DFT results

K2Ag4S3 (space group C2/m), Ba on K's site, site 4i at 0.17 0 0.34 by r2SCAN with HSE06 band edges => (+/0) CTL above the VBM 0.86 eV, (+/0) CTL below the CBM 0.02 eV
Zr2AgC (space group Cmcm) by r²SCAN => interband ε2 at 3 eV 9.9, interband ε2 at 5 eV 8.8
Ag6TeO8 (space group R-3), neutral Ag interstitial, 30-atom cell, from the pure elements by mBEEF (remark: doubtful: it includes the strain energy of another functional's geometry) => energy of formation 1.42 eV
NaEuTi2O6 (space group Pmn21) by r²SCAN => number of electrons in occupied 2p states per O atom 4.9, DOS-weighted average of E − E_VBM over occupied O 2p states -2.24 eV
rubidium molybdenyl iodate (RbMoO3(IO3)) (space group Pna21), point defect Sr_Rb by r2SCAN with HSE06 band edges (remark: further charges may be stable) => (+/0) CTL above the VBM 2.79 eV, (+/0) CTL below the CBM 0.97 eV
I2BrF (space group C2/m) by rVV10 => G_Hill 4.06 GPa, modulus of elasticity (Hill average) 11.05 GPa, maximum zone-centre phonon frequency ω_max of the modelled cell 373.7 cm-1, ΔH_mix relative to IBr (Cmcm) and IF (Cmcm) -6.045 meV/atom, ν_VRH 0.362
FeTaTe2 (space group Cm) by r2SCAN+rVV10 => elastic modulus c46 2.4 GPa
MgScMoO4 (space group Imma), at 300 K by r2SCAN+U => single-grain lattice thermal conductivity κl (a axis, 100 nm grain) 12 W/m-K, lattice contribution to the thermal conductivity along b within one grain of size 100 nm 12 W/m-K, grain-interior phonon thermal conductivity parallel to c at 100 nm grain size 12 W/m-K
Ag3VTe4 (space group P-43m) by r2SCAN+rVV10 => E(VB) − E(VB−1) 0.00 eV
VFe4AlGe2 (space group R-3m) by HSE => calculated lowest direct band-gap energy E_dir 1.463 eV
Fe2Co (space group I4/mmm), at 12 GPa by r2SCAN+rVV10 => cell volume per atom 10.8 Å³/atom
HoWB4 (space group Pbam), (211) surface, ending in HoWB4 over HoWB4 by r²SCAN => surface energy γ 2.53 J m⁻²
MoCr3B4 (space group Imm2) by r²SCAN => cell volume per atom 8.9 Å³/atom
silicon diselenide (010) [Ibam] covered by InGaP2(100) [P-4m2] [zincblende (110)] by r2SCAN+rVV10 => work of separation 0.19 J m⁻², minimum distance across the interface d_min 3.38 Å, dipole potential step across the interface 0.33 eV
C4H10N2S (space group P21/c) by r2SCAN+rVV10 => S-site Vzz 21.6 ×10²¹ V/m², η of the EFG at S 0.61, abs(CQ) for S 36.3 MHz, highest S NQR frequency 19.2 MHz
Cu2Al2Te3Se (space group C2), point defect V_Se, in the growth that favours it most by r2SCAN+rVV10 with HSE06 band edges => defect formation energy at the valence band maximum (q = +2) 2.52 eV, defect formation energy at the valence band maximum (q = +1) 3.32 eV, defect formation energy at the valence band maximum (q = 0) 2.38 eV, defect formation energy at the valence band maximum (q = -1) 3.67 eV, defect formation energy at the valence band maximum (q = -2) 5.34 eV, defect formation energy at the valence band maximum (q = -3) 7.82 eV
Cs4CrGeBr12 (space group R-3m), -1.5% uniaxial strain along [0001] by GGA-PBEsol => net spin moment 0.12 μB per atom
Cd2ZnS3 (space group P63mc) by GGA-PBEsol => calculated lowest direct band-gap energy E_dir 1.200 eV
Ti5Nb (space group Amm2) by r²SCAN => Nb-site Vzz 6.59 ×10²¹ V/m², η of the EFG at Nb 0.25, abs(CQ) for Nb 51.0 MHz, highest Nb NQR frequency 8.46 MHz
Ca2RhPtZn (space group Imm2), (110) surface, Ca-terminated, with RhPt beneath by r²SCAN => work function φ 2.47 eV
Ba3Au4Al2 (space group C2/m) by r²SCAN => Bader volume averaged over Ba sites 27.7 Å³, Bader volume averaged over Au sites 35.8 Å³, Bader volume averaged over Al sites 12.9 Å³
Sm3FeO6 (space group Cmc21) by r2SCAN+U => Bader volume averaged over Sm sites 15.4 Å³, Bader volume averaged over Fe sites 10.2 Å³, Bader volume averaged over O sites 14.5 Å³
Sc2ZnIn2 (space group Amm2) by r²SCAN => bare Drude plasma energy 4.11 eV, minimum unscreened plasma energy over polarizations 3.33 eV, energy of the lowest-lying plasmon 13.00 eV, solar absorptance αs (opaque) 46 %, fraction of daylight transmitted by a 10-nm-thick film 26 %, width of the hyperbolic region 0.00 eV
HgIn4SnS8 (space group R3m) by r²SCAN => plasma frequency ωp 1.80 eV, rms Fermi velocity ⟨v_F²⟩^(1/2) 3.22 ×10⁵ m/s, resistivity–mean free path product (ρλ) 64.0 ×10⁻¹⁶ Ω m², minimum plasma energy ħω_p 1.72 eV, ωp,max 1.94 eV, resistivity–mean free path product along the best axis 58.5 ×10⁻¹⁶ Ω m²
NbCuGa (space group P21/m) by r²SCAN => ΔHf -0.22 eV/atom
L21 ScCo2Sn by r²SCAN => compression modulus 127 GPa
C12H19O4P (space group P21) by r2SCAN+rVV10 => number of electrons in occupied 2p states per O atom 4.9, DOS-weighted average of E − E_VBM over occupied O 2p states -4.68 eV
TaPd5Pt6 (space group Immm) by r²SCAN => ΔHf -0.32 eV/atom
V2MnIr (space group F-43m) by r2SCAN + SOC => Mn orbital moment for magnetization along the a axis 0.034 μB, Ir orbital moment for magnetization along the a axis 0.002 μB
Ca2NiPtN (space group P4/mmm) by r²SCAN => net spin moment 0.00 μB per atom
PtSbTe4 (space group P2/m) by r2SCAN+rVV10 => interband ε2 at 3 eV 13, interband ε2 at 5 eV 5.0
AuPd (space group Pmma), on the lattice of AuAg by GGA-PBEsol => λep 0.197, 300 K electron mean free path 18.91 nm